DFT results

Task: estimate the PET-OMAD-S (machine-learned potential) result for In₈P₇As (Fmm2).
Answer: conventional cell volume 1648 Å³ and number of formula units Z 4

Q: What does r2SCAN meta-GGA give for CaRh₂Ge₂ (I4/mmm)?
A: The conventional cell volume (10 atoms) is 178.8 Å³.

Q: What does DFT-LDA give for SrAg₄P₂ (R3̄m)?
A: The unit-cell volume (hexagonal axes, Z = 3) is 389.8 Å³.

Q: What does DFT (PBE) give for L12 Ni3Fe (Pm-3m)?
A: The conventional cell volume is 44.59 Å³ and the number of atoms in the cell is 4.

Q: What does r2SCAN meta-GGA give for EuZn2Si2O7 (Cmcm)?
A: The volume of the unit cell is 640.3 Å³, the number of formula units Z is 4 and the volume per atom is 13.34 Å³.

Task: estimate the DFT-LDA result for RbVMnO₆ (Imma).
Answer: cell volume V 445.3 Å³ and number of atoms in the cell 36

Q: What does DFT (PBE) give for BeAl₂C₂ (P6₃mc)?
A: The cell volume V (10 atoms) is 102.1 Å³.

Task: estimate the r2SCAN meta-GGA result for Mo₇Si₃ (Cmmm).
Answer: volume of the unit cell 866.4 Å³ and number of formula units Z 6